La29As24Te4Se3 [I4/mmm, no. 139] by r2SCAN+rVV10 → conventional cell volume (120 atoms) 3562 Å³
CuB3Se5 [P1, no. 1] by r²SCAN → unit cell volume (9 atoms) 153.5 Å³
In2O (diindium monoxide) [P-3m1, no. 164] by HSE06+D3 → cell volume 54.66 Å³, number of formula units Z 1
Heusler LiPd2Ge [Fm-3m] by MS2 → unit cell volume 214.4 Å³, number of formula units Z 4, volume per atom 13.40 Å³
C4H9NO3 [P2_12_12_1, no. 19] by r2SCAN+D3(BJ) → cell volume V 518.0 Å³, number of formula units Z 4
ordered Mg0.5Zn0.5Se0.5S0.5 [Pna2_1, no. 33] by r2SCAN+rVV10 → volume of the unit cell 360.2 Å³, number of atoms in the cell 16
Tl4SnSBr4 [Pm] by r2SCAN+rVV10 → unit cell volume 298.7 Å³, number of formula units Z 1
Ti5Si3B [P63/mcm] by r²SCAN → unit cell volume (Z = 2) 250.9 Å³
CrRh2Cu [P4/mmm, no. 123] by r²SCAN → unit cell volume (4 atoms) 52.36 Å³
KN3 (potassium azide) [R-3m, no. 166] by GGA-PBEsol → conventional cell volume (hexagonal axes, Z = 3) 242.1 Å³, volume per atom 20.17 Å³
NiCuIn [Amm2] by r²SCAN → cell volume (Z = 4) 191.9 Å³, volume per atom 15.99 Å³
ScInO3 [R32] by GGA-PBEsol → unit cell volume (hexagonal axes) 364.9 Å³, number of formula units Z 6